formula & case & theory & vertical height h between the lowest and highest atoms [Å] & average outward breathing displacement of the defect's nearest neighbours [Å] & largest host-atom relaxation distance [Å] \\
\hline
ordered GaSe0.5S0.5 & neutral gallium monovacancy (V_Ga) (next to 1 Ga, 1 S and 2 Se) in a sheet, 36-atom cell & DFT-PBE & 5.113 & -0.499 & 0.920 \\